Computed values

1. tetragonal Pd<sub>3</sub>Fe<sub>2</sub>Mn (space group P4/mmm, tetragonal), on the lattice of MnFe2Co3: DFT-LDA theoretical bandgap energy 0.00 eV
2. monoclinic PbSrSiS<sub>4</sub> (space group P2<sub>1</sub>/m, monoclinic): r2SCAN+rVV10 theoretical bandgap energy 2.55 eV
3. rhombohedral Tl<sub>3</sub>AsS<sub>3</sub> (space group R3m, rhombohedral): HSE06 hybrid DFT theoretical bandgap energy 1.50 eV
4. monoclinic Hg<sub>4</sub>Mg<sub>2</sub>Se<sub>5</sub>S (space group Cm, monoclinic), +1.5% biaxial strain in the (100) plane: HSE06 hybrid DFT theoretical bandgap energy 1.04 eV
5. monoclinic SnAl<sub>2</sub>O<sub>5</sub> (space group Cm, monoclinic): HSE06 hybrid DFT theoretical bandgap energy 4.83 eV
6. tetragonal VRb<sub>2</sub>Br<sub>4</sub> (space group I4/mmm, tetragonal): HSE06 hybrid DFT theoretical bandgap energy 3.78 eV
7. orthorhombic Ni<sub>5</sub>Fe(010) surface (space group Cmmm, orthorhombic), 15.6 Å film: HSE06 hybrid DFT theoretical bandgap energy 0.00 eV
8. rhombohedral InScN<sub>2</sub> (space group R-3m, rhombohedral), +2.4% biaxial strain in the (0001) plane: DFT (PBEsol) theoretical bandgap energy 1.88 eV
9. La4BiTe7 (space group P-42m): r2SCAN+rVV10 theoretical bandgap energy 0.00 eV
10. monoclinic USc<sub>2</sub>Cs<sub>2</sub>Te<sub>6</sub> (space group C2/m, monoclinic): r2SCAN+rVV10 theoretical bandgap energy 0.59 eV
11. Ba2TiTaS6 (space group R-3m): HSE06 hybrid DFT theoretical bandgap energy 0.55 eV
12. tetragonal indium monoselenide (space group I4/mcm, tetragonal): DFT (PBEsol) theoretical bandgap energy 0.00 eV [lab value: InSe (ε and β): band gap = 1.25 eV (298 K, direct, approximate)]
13. cubic Ti<sub>2</sub>PbGeO<sub>6</sub> (space group Fm-3m, cubic), at 8 GPa: HSE06 hybrid DFT theoretical bandgap energy 2.90 eV
14. rhombohedral Zn<sub>3</sub>Be<sub>2</sub>Se<sub>5</sub> (space group R3m, rhombohedral): rSCAN theoretical bandgap energy 2.49 eV
15. hexagonal LuRaSi<sub>4</sub>N<sub>7</sub> (space group P6<sub>3</sub>mc, hexagonal): HSE06 hybrid DFT theoretical bandgap energy 4.31 eV
16. monoclinic Sc<sub>2</sub>TbLi<sub>3</sub>Se<sub>6</sub> (space group C2/m, monoclinic): HSE06 hybrid DFT (remark: 4f levels left out) theoretical bandgap energy 2.15 eV